Computed values

According to DFT-r2SCAN, Sc2FeCo3 in R-3m (-1.6% (0001) biaxial strain) (remark: doubtful) has a μ_orb of the most magnetic element of 0.039 Bohr magnetons, a strain energy of 6.036 meV per atom and a mean in-plane stress (negative in compression) of -4.228 GPa.